How well do first-principles methods describe CaPb (P4/mmm)?

Formation energy: calculated: PET-OMAD-S (machine-learned potential) -0.572 eV/atom; LDA -0.674 eV/atom; r2SCAN+rVV10 -0.665 eV/atom; PET-OMat-S (machine-learned potential) -0.527 eV/atom; PBEsol -0.574 eV/atom; r2SCAN -0.657 eV/atom | lab: -28.6 kcal/mol, or -0.62 eV/atom (formation enthalpy, 298 K); -119.7 kJ/mol, or -0.6203 eV/atom (formation enthalpy)
Entropy at 300 K: calculated: PET-OMAD-S (machine-learned potential) 93.46 J/(K mol CaPb); PBEsol 94.5 J/(K mol CaPb) | lab: 80.8 J/(mol K) (standard entropy, 298 K)